Simulation summary

Task: estimate the HSE06 hybrid DFT result for the point defect V_P in MgHgSn2P4 [I-4].
Answer: ε(+/0) − E_v 0.65 eV, E_c − ε(+/0) 0.70 eV, ε(0/−) − E_v 0.90 eV and E_c − ε(0/−) 0.45 eV